ScAg5 [P4/mmm] was studied in vdW-DF2, where its formation enthalpy equals -0.11 eV per atom.
Within DFT (r2SCAN), HfSn2 [Cmcm] is found to have an interband contribution to ε2 at 3 eV of 23 and an interband contribution to ε2 at 5 eV of 12.
Within PBEsol+U, Mn4ZnN3 [P63/mmc] is found to have an electronic density of states near the Fermi level (within about 0.4 eV) of 0.338 states/eV per atom, a spin polarization around the Fermi energy of 39.74 % and a highest spin magnetic moment among all atomic sites of 4.113 Bohr magnetons.
elemental nitrogen [R-3c] was studied in r2SCAN+rVV10, where its mean net atomic charge of N from Bader analysis equals 0.00 e.